Computed values

ScAgZnAl [F-43m, No. 216] by HSE06 -> unit cell volume 275.2 Å³, number of atoms in the cell 16
LiMgSc8Cd2Zn4 [P2/m] by r2SCAN -> cell volume V 322.7 Å³, number of atoms in the cell 16
Cu16Cd8Sn7RuTe16S16 [Fmm2] by r2SCAN+rVV10 -> unit cell volume (256 atoms) 6333 Å³
Sr4PBiO [I4mm, No. 107] by r2SCAN-L -> unit-cell volume (14 atoms) 410.1 Å³